Computed values

ReCaF6 in R-3 by r2SCAN (remark: other calculations of this phase find no net moment) → net magnetic moment 3.00 μB/formula unit
Be3ZnI4Br4 in C2 by r2SCAN+rVV10 → total spin moment 0.00 μB per formula unit
ZrHfC2 in R-3m by r2SCAN → total spin moment 0.00 μB per formula unit
Bi2GeSe5 in Pm by r2SCAN+rVV10 → total magnetic moment per formula unit 0.00 μB
Sr3SnO4 in Pbcm by r2SCAN → magnetic moment 0.00 μB/formula unit
VCo2AlO6 in R3 by PBE (remark: doubtful; another spin order may be lower) → magnetic moment 2.0 μB per formula unit
CuCoCr2Te6 in R3m by r2SCAN+rVV10 (remark: the magnetic order is undecided) → total magnetic moment per formula unit 5.87 Bohr magnetons
BaLaFe2O6 in P4/mmm by HSE06 (remark: other calculations of this phase find no net moment) → net magnetic moment 9.0 μB per formula unit